{"formula": "ZrSeS", "sg": "P3m1", "xc": "r2SCAN+rVV10", "zz component of the Zr electric-field-gradient tensor in its principal axis system [×10²¹ V/m²]": -1.09, "asymmetry parameter of the electric field gradient at Zr": 0.00, "absolute value of eQV_zz/h at the zirconium nucleus [MHz]": 4.64, "max. NQR freq. (Zr) [MHz]": 1.39, "zz component of the Se electric-field-gradient tensor in its principal axis system [×10²¹ V/m²]": -1.32, "asymmetry parameter of the electric field gradient at Se": 0.00}
{"formula": "Ge2 Lu2 Mg1", "sg": "P4/mbm", "xc": "r²SCAN", "zz component of the Lu electric-field-gradient tensor in its principal axis system [×10²¹ V/m²]": -6.09, "asymmetry parameter of the electric field gradient at Lu": 0.91, "absolute value of eQV_zz/h at the lutetium nucleus [MHz]": 514, "max. NQR freq. (Lu) [MHz]": 100, "zz component of the Mg electric-field-gradient tensor in its principal axis system [×10²¹ V/m²]": -0.31, "asymmetry parameter of the electric field gradient at Mg": 0.00}
{"formula": "K5VO4F2", "sg": "Amm2", "xc": "r²SCAN", "zz component of the V electric-field-gradient tensor in its principal axis system [×10²¹ V/m²]": -0.92, "asymmetry parameter of the electric field gradient at V": 0.64, "absolute value of eQV_zz/h at the vanadium nucleus [MHz]": 1.15, "max. NQR freq. (V) [MHz]": 0.236, "zz component of the F electric-field-gradient tensor in its principal axis system [×10²¹ V/m²]": -1.33, "asymmetry parameter of the electric field gradient at F": 0.70}
{"formula": "Nb1 Sb1 Ti1", "sg": "I4/mmm", "xc": "r²SCAN", "zz component of the Ti electric-field-gradient tensor in its principal axis system [×10²¹ V/m²]": -3.09, "asymmetry parameter of the electric field gradient at Ti": 0.18, "absolute value of eQV_zz/h at the titanium nucleus [MHz]": 18.4, "max. NQR freq. (Ti) [MHz]": 3.94, "zz component of the Nb electric-field-gradient tensor in its principal axis system [×10²¹ V/m²]": -10.0, "asymmetry parameter of the electric field gradient at Nb": 0.06}
{"formula": "Ag8 Cu1", "sg": "P-31m", "xc": "r²SCAN", "zz component of the Cu electric-field-gradient tensor in its principal axis system [×10²¹ V/m²]": -0.11, "asymmetry parameter of the electric field gradient at Cu": 0.00, "absolute value of eQV_zz/h at the copper nucleus [MHz]": 0.578, "max. NQR freq. (Cu) [MHz]": 0.289}
{"formula": "Cu3 Sr3 Zn1", "sg": "Cmcm", "xc": "r²SCAN", "zz component of the Zn electric-field-gradient tensor in its principal axis system [×10²¹ V/m²]": -3.84, "asymmetry parameter of the electric field gradient at Zn": 0.31, "absolute value of eQV_zz/h at the zinc nucleus [MHz]": 11.3, "max. NQR freq. (Zn) [MHz]": 3.34}
{"formula": "K2 Mg3 P4 Si1", "sg": "C222", "xc": "r²SCAN", "zz component of the P electric-field-gradient tensor in its principal axis system [×10²¹ V/m²]": 6.83, "asymmetry parameter of the electric field gradient at P": 0.39}
{"formula": "Pd3 Ti1 Zr2", "sg": "Imma", "xc": "r²SCAN", "zz component of the Ti electric-field-gradient tensor in its principal axis system [×10²¹ V/m²]": -1.62, "asymmetry parameter of the electric field gradient at Ti": 0.26, "absolute value of eQV_zz/h at the titanium nucleus [MHz]": 9.70, "max. NQR freq. (Ti) [MHz]": 2.06}
{"formula": "FeVO3", "sg": "P21/c", "xc": "r2SCAN+U", "zz component of the Fe electric-field-gradient tensor in its principal axis system [×10²¹ V/m²]": 12.8, "asymmetry parameter of the electric field gradient at Fe": 0.39, "zz component of the V electric-field-gradient tensor in its principal axis system [×10²¹ V/m²]": 3.78, "asymmetry parameter of the electric field gradient at V": 0.40, "absolute value of eQV_zz/h at the vanadium nucleus [MHz]": 4.76, "max. NQR freq. (V) [MHz]": 1.00}
{"formula": "Cr3Te2S2", "sg": "C2/m", "xc": "r²SCAN", "zz component of the Te electric-field-gradient tensor in its principal axis system [×10²¹ V/m²]": -9.04, "asymmetry parameter of the electric field gradient at Te": 0.39, "zz component of the S electric-field-gradient tensor in its principal axis system [×10²¹ V/m²]": 1.92, "asymmetry parameter of the electric field gradient at S": 0.20, "absolute value of eQV_zz/h at the sulfur nucleus [MHz]": 3.22, "max. NQR freq. (S) [MHz]": 1.62}
{"formula": "Ba1 In1 Mg2 Zn1", "sg": "I4mm", "xc": "r²SCAN", "zz component of the In electric-field-gradient tensor in its principal axis system [×10²¹ V/m²]": 4.06, "asymmetry parameter of the electric field gradient at In": 0.00, "absolute value of eQV_zz/h at the indium nucleus [MHz]": 75.7, "max. NQR freq. (In) [MHz]": 12.6}
{"formula": "RbInTiF6", "sg": "Cm", "xc": "r2SCAN+U", "zz component of the Rb electric-field-gradient tensor in its principal axis system [×10²¹ V/m²]": -1.61, "asymmetry parameter of the electric field gradient at Rb": 0.56, "absolute value of eQV_zz/h at the rubidium nucleus [MHz]": 5.18, "max. NQR freq. (Rb) [MHz]": 2.72, "zz component of the In electric-field-gradient tensor in its principal axis system [×10²¹ V/m²]": -6.35, "asymmetry parameter of the electric field gradient at In": 0.12}
{"formula": "K2CuVTe4", "sg": "Fddd", "xc": "r2SCAN+rVV10", "zz component of the K electric-field-gradient tensor in its principal axis system [×10²¹ V/m²]": -0.35, "asymmetry parameter of the electric field gradient at K": 0.82, "absolute value of eQV_zz/h at the potassium nucleus [MHz]": 0.514, "max. NQR freq. (K) [MHz]": 0.284, "zz component of the Cu electric-field-gradient tensor in its principal axis system [×10²¹ V/m²]": -0.82, "asymmetry parameter of the electric field gradient at Cu": 0.46}
{"formula": "Fe4 Nb1 Ti1", "sg": "F-43m", "xc": "r²SCAN", "zz component of the Ti electric-field-gradient tensor in its principal axis system [×10²¹ V/m²]": 0.00, "zz component of the Nb electric-field-gradient tensor in its principal axis system [×10²¹ V/m²]": 0.00, "zz component of the Fe electric-field-gradient tensor in its principal axis system [×10²¹ V/m²]": -5.29, "asymmetry parameter of the electric field gradient at Fe": 0.00}
{"formula": "Bi1 K3 Pu3 Se8", "sg": "R-3m", "xc": "r2SCAN+rVV10", "zz component of the K electric-field-gradient tensor in its principal axis system [×10²¹ V/m²]": -1.15, "asymmetry parameter of the electric field gradient at K": 0.77, "absolute value of eQV_zz/h at the potassium nucleus [MHz]": 1.67, "max. NQR freq. (K) [MHz]": 0.915, "zz component of the Bi electric-field-gradient tensor in its principal axis system [×10²¹ V/m²]": -11.2, "asymmetry parameter of the electric field gradient at Bi": 0.00}
{"formula": "Ge6 Hf2 Ta1", "sg": "C222", "xc": "r²SCAN", "zz component of the Hf electric-field-gradient tensor in its principal axis system [×10²¹ V/m²]": 4.05, "asymmetry parameter of the electric field gradient at Hf": 0.72, "absolute value of eQV_zz/h at the hafnium nucleus [MHz]": 330, "max. NQR freq. (Hf) [MHz]": 66.9, "zz component of the Ta electric-field-gradient tensor in its principal axis system [×10²¹ V/m²]": -7.42, "asymmetry parameter of the electric field gradient at Ta": 0.07}